Calculated properties

Calculations on TiYLaO₅ (Pnma) with r²SCAN yield a cell volume of 399.4 Å³ and a number of formula units Z of 4.
With PBE, we obtain for TaYO₄ (P2₁/c) a unit cell volume of 160.4 Å³ and a number of atoms in the cell of 12.
Calculations on PbSnBe₂Sb₄ (I4̄) with r²SCAN yield a unit cell volume (Z = 2) of 461.2 Å³.
With MACE-MPA-0+D3(BJ) (machine-learned potential), we obtain for GaAlAu₂O₄ (R3̄m) a volume of the conventional unit cell (hexagonal axes) of 281.7 Å³ and a number of formula units Z of 3.
With r²SCAN, we obtain for Zr2GeSi3 (Pmma) a unit-cell volume of 205.7 Å³, a number of atoms in the cell of 12 and a volume per atom of 17.14 Å³.
Calculations on Ta₂Tl₄S₁₁ (P1̄) with r²SCAN yield a cell volume of 910.2 Å³ and a number of formula units Z of 2.
With r²SCAN, we obtain for t-Te a unit cell volume (3 atoms) of 107.7 Å³.
Calculations on Nb₂Cs₃AsSe₁₁ (Cc) with RPBE yield a conventional cell volume of 2670 Å³ and a number of formula units Z of 4.